First-principles data

When Li<sub>2</sub>CaCeCl<sub>8</sub> [#2] is calculated with r²SCAN+rVV10, the hole mass (at 15° from b) is 3.3 m_e and the hole mass (at 15° from the normal to the bc plane) is 12 m_e.
When Tl3TiSb3S8 [R-3m] is calculated with r²SCAN+rVV10, the hole mass (in the ab plane) is 0.33 m_e and the hole mass (along c) is 0.62 m_e.
We ran DFT (r2SCAN) on ErAuO<sub>3</sub> [#11] and found that its hole mass (along b) is 1.1 m_e, its hole mass (at 3° from [101]) is 1.2 m_e and its hole mass (at 28° from a) is 7.0 m_e.
We ran DFT (r2SCAN) on TlTcF<sub>6</sub> [#166] and found that its hole mass (in the ab plane) is 11 m_e and its hole mass (along c) is 16 m_e.